Calculated properties

ZrOS (zirconium oxysulfide) (R3̄m, #166)
functional: HSE06
unit cell volume (hexagonal axes): 330.8 Å³
number of atoms in the cell: 18

PdPt3Te8 (R-3)
functional: r²SCAN
cell volume (hexagonal axes): 883.7 Å³
number of atoms in the cell: 36

ordered InSb₀.₇₅As₀.₂₅ (P4̄3m, #215)
functional: RPBE+D3
unit cell volume: 274.4 Å³
number of atoms in the cell: 8

RuPa₂Sb₄ (P4̄m2, #115)
functional: PBE
cell volume: 177.6 Å³
number of atoms in the cell: 7
volume per atom: 25.37 Å³

NiSnO₃ (nickel stannate) (R3̄, #148)
functional: r²SCAN
volume of the conventional unit cell (hexagonal axes): 332.8 Å³
number of atoms in the cell: 30
volume per atom: 11.09 Å³

IrB (iridium monoboride) (P4/nmm, #129)
functional: HSE06
volume of the unit cell: 42.17 Å³
number of atoms in the cell: 4
volume per atom: 10.54 Å³

AlB2-type yttrium diboride (P6/mmm, #191)
functional: r²SCAN
unit-cell volume: 36.43 Å³
number of formula units Z: 1

Cs2AgAuS2 (P-6m2)
functional: HSE12
volume of the conventional unit cell: 176.4 Å³
number of formula units Z: 1

Cd5S4Te (R3m)
functional: PBEsol
unit cell volume (hexagonal axes): 792.4 Å³
number of formula units Z: 3

NbCu (Pm3̄m, #221)
functional: PET-OMat-S (machine-learned potential)
volume of the unit cell: 30.70 Å³
number of formula units Z: 1

Ga₄P₃F₃ (C2, #5)
functional: PBE
volume of the unit cell: 353.4 Å³
number of atoms in the cell: 20

AlNiRuTa (F4̄3m, #216)
functional: HISS
cell volume V: 220.2 Å³
number of atoms in the cell: 16

Y2Pd4P3 (I-4m2)
functional: r²SCAN
cell volume V: 316.8 Å³
number of atoms in the cell: 18

AgCu2PTe4 (Aem2)
functional: PBEsol
remark: doubtful: it relaxed to a cell whose proportions differ from the given one's by over 8%
unit cell volume: 839.7 Å³
number of atoms in the cell: 32

Re₅WSc₃ (R3̄m, #166)
functional: r²SCAN
unit cell volume (hexagonal axes): 936.4 Å³
number of atoms in the cell: 54

ZrBr (zirconium monobromide) (R3m, #160)
functional: PBE
unit-cell volume (hexagonal axes, 18 atoms): 502.6 Å³

In₃BiTe₂ (P3̄m1, #164)
functional: r2SCAN+rVV10
unit cell volume (6 atoms): 178.4 Å³

AlV₇ (Cmmm, #65)
functional: PBEsol
cell volume (16 atoms): 210.6 Å³

CdLiAgSiSe₄ (I4̄, #82)
functional: HSE06
conventional cell volume (Z = 2): 397.7 Å³

Fe₂Na₄O₅ (P2₁/c, #14)
functional: r2SCAN+U
conventional cell volume (44 atoms): 588.3 Å³

AgCuCdGeSe4 (C2)
functional: MACE-MPA-0 (machine-learned potential)
unit-cell volume (16 atoms): 409.9 Å³

rhombohedral lanthanum oxyfluoride (R3̄m, #166)
functional: SevenNet-l3i5 (machine-learned potential)
unit cell volume (hexagonal axes, Z = 6): 290.8 Å³
volume per atom: 16.15 Å³

Co4GeSi3 (R3)
functional: PBE
volume of the unit cell (hexagonal axes): 270.2 Å³
number of formula units Z: 3

Zn₃MgGe₂Si₂N₈ (P1, #1)
functional: PET-MAD-S 1.6+D3(BJ) (machine-learned potential)
unit-cell volume: 172.5 Å³
number of formula units Z: 1
volume per atom: 10.78 Å³

Mg2ZnIn (Fm-3m)
functional: r²SCAN
unit cell volume (16 atoms): 321.8 Å³
volume per atom: 20.11 Å³

Fe₆NiCo (Cmmm, #65)
functional: PET-OMat-S (machine-learned potential)
volume of the unit cell: 183.1 Å³
number of formula units Z: 2

elpasolite dipotassium sodium hexafluoroaluminate
functional: r²SCAN
cell volume: 528.0 Å³
number of formula units Z: 4
volume per atom: 13.20 Å³

1T-titanium(IV) sulfide
functional: r2SCAN+rVV10
unit cell volume: 57.78 Å³
number of atoms in the cell: 3
volume per atom: 19.26 Å³

CuBaSb (P6₃/mmc, #194)
functional: PBEsol
volume of the conventional unit cell: 168.3 Å³
number of formula units Z: 2

Fe₂ThC₂ (I4/mmm, #139)
functional: r²SCAN
conventional cell volume (10 atoms): 118.9 Å³
volume per atom: 11.89 Å³

TaNb4Si3 (I4/mcm)
functional: r²SCAN
unit cell volume (Z = 4): 513.3 Å³

Rb2EuI4 (Pbam)
functional: r2SCAN+rVV10
unit cell volume (14 atoms): 650.2 Å³